DFT results

- Sr<sub>2</sub>Ag<sub>4</sub>In<sub>3</sub>Al (P-4m2): r²SCAN Poisson ratio 0.40, density 6.62 g/cm³, hydrostatic bulk modulus 54.8 GPa, longitudinal sound speed 3.29 km/s
- Zr<sub>10</sub>Ir<sub>3</sub>Pt<sub>3</sub> (P-62m): r²SCAN Poisson ratio 0.38, density 11 g/cm³, hydrostatic bulk modulus 165 GPa
- Ti<sub>2</sub>NiRh (P4/mmm): r²SCAN Poisson ratio 0.39, density 7.61 g/cm³, hydrostatic bulk modulus 182 GPa